trigonal W-Au-Bi compound W5AuBi [P3m1]
functional: PET-MAD, harmonic, on a structure that the potential relaxed and DFT didn't
ω_upper/ω_lower of the lowest phonon gap (MLIP, 1 if none): 1
EZP (ML potential): 23.7 meV per atom
harmonic lattice entropy at 298 K from ML force field phonons: 280.0 J/(mol K)

hexagonal cobalt rhodium antimonide Co2RhSb3 [P6_3/mmc]
functional: PET-OMat, harmonic, on a structure that the potential relaxed and DFT didn't
ω_upper/ω_lower of the lowest phonon gap (MLIP, 1 if none): 1.12
EZP (ML potential): 27.1 meV per atom
harmonic lattice entropy at 298 K from ML force field phonons: 217.2 J/(mol K)

triclinic Ca15Sc(BO3)(SeO3)15 [P1]
functional: a learned potential, harmonic, on a structure that the potential relaxed and DFT didn't
ω_upper/ω_lower of the lowest phonon gap (MLIP, 1 if none): 1.08
EZP (ML potential): 68.5 meV per atom
harmonic lattice entropy at 298 K from ML force field phonons: 1648 J/(mol K)

monoclinic strontium carbide SrC3 [C2/m]
functional: PET-MAD, harmonic, on a structure that the potential relaxed and DFT didn't
ω_upper/ω_lower of the lowest phonon gap (MLIP, 1 if none): 1.5
EZP (ML potential): 92.5 meV per atom
harmonic lattice entropy at 298 K from ML force field phonons: 85.6 J/(mol K)